Simulation summary

| formula | space group | case | functional | remark | result |
|---|---|---|---|---|---|
| SnZnMn2(001) | #63 | - | r2SCAN+rVV10 | - | specific surface energy 1.13 J/m2 |
| Ir5Mo4Nb | #123 | - | r2SCAN meta-GGA | - | bulk modulus B0 320 GPa |
| SnPbFr | #129 | Sn-119 Mossbauer data | r2SCAN meta-GGA | - | Sn Mössbauer shift δ (w.r.t. CaSnO3 or SnO2) 2.38 mm/s; quadrupolar splitting for Sn 0.86 mm/s; EFG Vzz (Sn) -10.4 ×10²¹ V/m²; electric field gradient asymmetry η at the tin nucleus 0.00 |
| KSn2Cl5 | I4/mcm | (101) surface, ending in half a plane of Cl over Cl and Sn | r2SCAN+rVV10 | - | calculated Eg,surf 3.16 eV |
| IrZr(151) | #63 | - | r2SCAN meta-GGA | - | specific surface energy 1.90 J/m2 |
| AlCuTeS | #9 | substitutional N on the S site (N_{S}), under the most favorable growth conditions for the defect | r2SCAN with HSE06 band edges | further charges may be stable | energy of formation for net charge 0 with the electron chemical potential at the VBM 2.59 eV; energy of formation for net charge -1 with the electron chemical potential at the VBM 2.94 eV |
| CaMnCr4Se8 | F-43m | +0.5% uniaxial strain along [111] | HSE06 hybrid DFT | - | calculated band gap Eg 1.33 eV |
| Mo2SnO5 | #15 | - | r2SCAN+rVV10 | - | calculated density 6.91 g/cm^3; decomposition energy (negative if stable) 178 meV per atom; atomisation energy per atom 5.52 eV per atom |